Simulation summary

| formula | symmetry | method | result |
|---|---|---|---|
| BaPb2 | P-3m1, no. 164 | LDA | volume of the conventional unit cell (3 atoms) 105.3 Å³ |
| chalcopyrite lithium gallium diselenide | - | MACE-MPA-0 (machine-learned potential) | volume of the conventional unit cell (16 atoms) 387.0 Å³ |
| V2MoO8 | Cmm2, no. 35 | PBEsol | volume of the conventional unit cell (Z = 2) 284.5 Å³ |
| SrPd2Al2 | P4/nmm, no. 129 | r2SCAN | volume of the conventional unit cell (10 atoms) 200.4 Å³; volume per atom 20.04 Å³ |